Simulation summary

| compound | symmetry | system | method | result |
|---|---|---|---|---|
| Li3Ba3CuZnGe2SiS12 | P1 | point defect P_S | r2SCAN, against HSE06's band edges | acceptor level above the VBM 1.35 eV; energy separation between the deepest defect level and the nearest band edge 1.35 eV; classical carrier capture barrier ΔEb 1.88 eV |
| Mg2PdAu5 | Pbam | - | r²SCAN | Drude plasma frequency 5.65 eV; Fermi velocity vF (rms) 7.96 ×10⁵ m/s; product of electrical resistivity ρ and carrier mean free path λ 13.1 ×10⁻¹⁶ Ω m²; lowest Drude plasma frequency 5.27 eV; ħω_p (max) 6.24 eV; ρλ along the most favorable axis 11.2 ×10⁻¹⁶ Ω m² |
| Mg2PdCuGa4 | Amm2 | - | r²SCAN | real part of the dielectric function at 633 nm -7.3; ε″(633 nm) 22 |
| SrSnTeO6 | P312 | - | r²SCAN | single-axis rms displacement u_rms (Sr, 298 K) 0.087 Å; single-axis rms displacement u_rms (Sn, 298 K) 0.071 Å; single-axis rms displacement u_rms (Te, 298 K) 0.067 Å; single-axis rms displacement u_rms (O, 298 K) 0.090 Å |
| InAl4Sb4P | Cm | - | HSE06 | G_VRH 33.15 GPa; isotropic Young's modulus in the Voigt–Reuss–Hill (VRH) scheme 83.59 GPa; highest phonon frequency at q = 0 for the cell used in the calculation 397.3 1/cm; enthalpy of mixing ΔH_mix from the Cm end members InAl4Sb5 and InAl4P5 28.18 meV per atom; Poisson's ratio (Hill) 0.261; estimated Vickers hardness (empirical correlation) 5.005 GPa |
| Ca4ZnO5 | I4 | - | r²SCAN | Bader partial charge averaged over Ca sites 1.53 e; Bader partial charge averaged over Zn sites 1.23 e; Bader partial charge averaged over O sites -1.47 e |
| P42/mnm MgF2(100) on P42/nmc ZrO2(100), fit 2 | - | - | r2SCAN+rVV10 | ideal work of separation (W_sep) 0.941 J/m^2; shortest film–substrate distance 1.93 Å; dipole potential step across the interface 1.15 eV |
| divanadium phosphide | P-62m | (10-11) facet | r²SCAN | surface energy σ 2.29 J/m^2 |